Simulation summary

GGA-PBEsol gives tetragonal BaAgAl₃ (I4mm) (on the lattice of BaAgGa3) a room-temperature resistivity of 25.4 uOhm cm.

r2SCAN+rVV10 predicts that hexagonal Pr₂Co₂I (P6₃/mmc) has a mean net atomic charge of Pr from Bader analysis of 1.37 e, a mean net atomic charge of Co from Bader analysis of -0.95 e and a mean net atomic charge of I from Bader analysis of -0.84 e.

GGA-PBEsol gives GaAl4P2As3 (Imm2) a transverse acoustic velocity v_T in polycrystalline form of 3.478 km s⁻¹, a Debye temperature from elastic constants of 412.4 K and a hole eff. mass (directional harmonic avg.) of 0.263 m0.

r²SCAN gives cubic NiGaGe (F4̄3m) a bare intraband plasma frequency ħω_p of 7.38 eV, a lowest plasmon excitation energy of 16.73 eV, an α_s (opaque sample) of 35 %, a daylight transmittance of a 10 nm film of 26 % and an average imaginary part of the interband relative permittivity (800–2500 nm) of 14.

r2SCAN+U predicts that trigonal Li₂NiO₂ (P3̄m1) has an average electron effective mass of 8.50 m0.

r2SCAN+rVV10 shifted to the HSE06 gap predicts that orthorhombic Na₈Sb₂Se (Immm) has a computed energy difference ΔE (absorption onset minus band gap) of 0.31 eV, an E_onset (direct absorption, α = 10/μm) of 2.37 eV, a linear absorption coefficient (direct transitions, 589 nm) of 7.5 per μm and a photovoltaic efficiency limit of a 0.5 μm film from direct optical transitions of 23.4 %.

r²SCAN predicts that hexagonal Hf₃Al₃C₅ (P6₃/mmc) (remark: has imaginary modes; without LO-TO splitting) has a highest Γ-point phonon frequency of 821 cm⁻¹.

r²SCAN gives the tetragonal Y₂CoAg(110) surface (P4/mmm) (9.5 Å film) (remark: doubtful) a DOS within ~0.2 eV of E_F of 0.704 states/eV per atom.